DFT results

Bi8Te9 (R-3m)
functional: r²SCAN+D3(BJ)
cell volume V (hexagonal axes, 51 atoms): 1783 Å³
volume per atom: 34.96 Å³

potassium uranate (#65)
functional: r²SCAN+D3(BJ)
unit cell volume: 293.5 Å³
number of atoms in the cell: 14
volume per atom: 20.96 Å³

Mg4Se2IBr3 (#8)
functional: rVV10
volume of the unit cell: 518.2 Å³
number of formula units Z: 2
volume per atom: 25.91 Å³

La4Al3 (R-3)
functional: DFT-HSE06
unit-cell volume (hexagonal axes, 42 atoms): 1203 Å³

InGaPBi (#156)
functional: MACE-MPA-0 (machine-learned potential)
unit-cell volume: 120.5 Å³
number of formula units Z: 1

PtNi5 (#189)
functional: EAM (force field)
unit cell volume: 67.22 Å³
number of formula units Z: 1

HfRh3 (#166)
functional: SevenNet-0 (machine-learned potential)
cell volume (hexagonal axes): 185.6 Å³
number of atoms in the cell: 12
volume per atom: 15.47 Å³

MoHf2S6 (#148)
functional: r²SCAN+rVV10
unit cell volume (hexagonal axes): 569.0 Å³
number of formula units Z: 3

ordered CsSnCl1.5I1.5 (#115)
functional: PET-OMAD-S (machine-learned potential)
unit-cell volume (10 atoms): 400.3 Å³

PbSn2ZnSe4 (#10)
functional: DFT-PBEsol
unit cell volume: 199.0 Å³
number of formula units Z: 1

HfSn15Te16 (#166)
functional: r²SCAN+rVV10
unit cell volume (hexagonal axes): 3008 Å³
number of formula units Z: 3
volume per atom: 31.33 Å³

Co3In2O8 (#12)
functional: DFT-PBEsol
volume of the unit cell (26 atoms): 269.5 Å³